Calculated properties

r2SCAN predicts that Ca6Sn2NH (Fm-3m) has a high-frequency edge of the phonon DOS of 750 1/cm, a frequency of the highest longitudinal optical (LO) mode at the Γ point of 750 1/cm, a phonon band center of 235 1/cm, a Debye temperature ΘD based on the mean phonon frequency ⟨ω⟩ of 451 K, a largest frequency gap in the phonon band structure of 269 1/cm and a zero-point vibrational energy of 43.7 meV/atom.

r2SCAN predicts that Ba3Sc2O5Te (P4/mmm) has a high-frequency edge of the phonon DOS of 788 1/cm, a frequency of the highest longitudinal optical (LO) mode at the Γ point of 788 1/cm, a phonon band center of 245 1/cm, a Debye temperature ΘD based on the mean phonon frequency ⟨ω⟩ of 470 K, a largest frequency gap in the phonon band structure of 93 1/cm and a zero-point vibrational energy of 45.6 meV/atom.